Within DFT-r2SCAN, the As$_{\mathrm{Sn}}$ defect in ScSnO$_{2}$ (space group R-3m, rhombohedral) (1 out of 7) is found to have a N(E) within ~0.4 eV of E$_{F}$ of 0.130 states/eV per atom.
The neutral V$_{\mathrm{Ag}}$ defect in Sc$_{4}$Au$_{2}$AgGa (space group R-3m, rhombohedral) (32-atom host supercell) was studied in DFT-PBEsol, where its N(E) within ~0.4 eV of E$_{F}$ equals 0.933 states/eV per atom.
Within r²SCAN+SOC, a neutral Nb vacancy in TiTa2NbMo4 (space group R-3m) (32-atom cell) is found to have a N(E) within ~0.4 eV of E$_{F}$ of 0.918 states/eV per atom.
Within DFT-r2SCAN, LaFe$_{2}$PN (space group Cmcm, orthorhombic) is found to have a N(E) within ~0.4 eV of E$_{F}$ of 0.762 states/eV per atom, a G$_{H}$ of 95.12 GPa, a Young's modulus (Voigt–Reuss–Hill average) of 242.9 GPa, a Voigt-Reuss-Hill Poisson ratio ν$_{VRH}$ of 0.277, a polycrystalline longitudinal sound velocity of 6.485 km/s and a transverse sound velocity v$_{t}$ of the polycrystalline aggregate of 3.602 km/s.
Within DFT-r2SCAN, TaTcIrAl (space group F-43m, cubic) is found to have a N(E) within ~0.4 eV of E$_{F}$ of 0.040 states/eV per atom.
ScRh2Si2 (space group I4/mmm) was studied in DFT-PBEsol, where its N(E) within ~0.4 eV of E$_{F}$ equals 0.431 states/eV per atom.
Within DFT-r2SCAN, Pd$_{9}$GaSn$_{2}$ (space group P4/mmm, tetragonal) is found to have a N(E) within ~0.4 eV of E$_{F}$ of 0.604 states/eV per atom.
Within MS1, LaCu3O4 (space group Pm-3n) is found to have a N(E) within ~0.4 eV of E$_{F}$ of 0.398 states/eV per atom.
Within DFT-PBEsol, MgLa$_{2}$Cu$_{3}$Zn$_{4}$ (space group P-4m2, tetragonal) is found to have a N(E) within ~0.4 eV of E$_{F}$ of 0.699 states/eV per atom.
Within DFT-PBEsol, Ti6HfAl (space group P-6m2) is found to have a N(E) within ~0.4 eV of E$_{F}$ of 1.122 states/eV per atom, a G$_{H}$ of 43.62 GPa, a Young's modulus (Voigt–Reuss–Hill average) of 116.3 GPa, a maximum zone-centre vibrational frequency of the computational cell of 285.3 cm-1, a ΔE$_{mix}$ vs. P63/mmc Ti$_{3}$Al and P63/mmc Ti$_{3}$Hf of 63.71 meV/atom and a Voigt-Reuss-Hill Poisson ratio ν$_{VRH}$ of 0.333.
Within AM05, Ta$_{8}$ZrNb (space group P-1, triclinic) is found to have a N(E) within ~0.4 eV of E$_{F}$ of 1.422 states/eV per atom.
Within DFT-HSE06, In$_{6}$NSb$_{5}$ (space group Pmmm, orthorhombic) is found to have a N(E) within ~0.4 eV of E$_{F}$ of 0.413 states/eV per atom.
Te substituting for S (site 2 of 4) in VSn2NbS8 (space group P2/m) (1 in 16) was studied in DFT (LDA), where its N(E) within ~0.4 eV of E$_{F}$ equals 0.375 states/eV per atom, its degree of spin polarisation around E$_{F}$ equals 43.06 %, its total magnetic moment per cell equals 3.516 μ_B and its maximum site-projected spin moment equals 1.341 μ_B.
Ba$_{3}$OsRu$_{2}$Rh$_{3}$P$_{6}$ (space group F222, orthorhombic) was studied in HSEsol, where its N(E) within ~0.4 eV of E$_{F}$ equals 0.290 states/eV per atom and its ΔE$_{mix}$ vs. I-4m2 BaRuRhP$_{2}$ and I-4m2 BaOsRhP$_{2}$ equals -1.876 meV/atom.
Within TM, TiCoSi (space group P-62m, hexagonal) is found to have a N(E) within ~0.4 eV of E$_{F}$ of 0.679 states/eV per atom.
Within DFT-r2SCAN, MgTaRuCu (space group P4$_{2}$/mmc, tetragonal) is found to have a N(E) within ~0.4 eV of E$_{F}$ of 0.617 states/eV per atom and a total-energy difference E − E(ordered F-43m) of 20.95 meV/atom.
Cu2Co2Cl6IBr (space group P1) was studied in DFT (LDA), where its N(E) within ~0.4 eV of E$_{F}$ equals 0.763 states/eV per atom, its degree of spin polarisation around E$_{F}$ equals -35.54 % and its maximum site-projected spin moment equals 2.455 μ_B.
IrPdO4 (space group Cmmm) was studied in vdW-DF, where its N(E) within ~0.4 eV of E$_{F}$ equals 0.627 states/eV per atom, its degree of spin polarisation around E$_{F}$ equals 11.83 % and its maximum site-projected spin moment equals 0.340 μ_B.
Within HISS, Pt$_{6}$Si$_{3}$Ge (space group C2/m, monoclinic) is found to have a N(E) within ~0.4 eV of E$_{F}$ of 0.261 states/eV per atom and a ΔE$_{mix}$ vs. Cmcm Pt$_{3}$Ge$_{2}$ and Cmcm Pt$_{3}$Si$_{2}$ of -1.962 meV/atom.
HfZr3Ti4Ge4 (space group Amm2) (-3.6% biaxial strain in the (010) plane) was studied in BEEF-vdW, where its N(E) within ~0.4 eV of E$_{F}$ equals 0.921 states/eV per atom.
Within DFT-PBEsol, a neutral Co vacancy in FeCoSn4 (space group I422) (24-atom cell) is found to have a N(E) within ~0.4 eV of E$_{F}$ of 0.724 states/eV per atom, a degree of spin polarisation around E$_{F}$ of -22.82 %, a total magnetic moment per cell of 3.262 μ_B and a maximum site-projected spin moment of 1.408 μ_B.
Within TASK, Ag substituting for Al (11-fold site) in Cu2Al3 (space group P-3m1) (1 in 18) is found to have a N(E) within ~0.4 eV of E$_{F}$ of 0.212 states/eV per atom.
The neutral Ni$_{\mathrm{Pt}}$ defect (site 3 of 3) in Sr$_{2}$Pt$_{4}$NiGe$_{3}$ (space group P-4m2, tetragonal) (30-atom host supercell) was studied in BEEF-vdW, where its N(E) within ~0.4 eV of E$_{F}$ equals 0.706 states/eV per atom.
Within r²SCAN+rVV10+SOC, the Pb$_{\mathrm{Ta}}$ defect (site 1 of 3) in TiTaC$_{2}$ (space group P4mm, tetragonal) (1 out of 12) is found to have a N(E) within ~0.4 eV of E$_{F}$ of 0.279 states/eV per atom.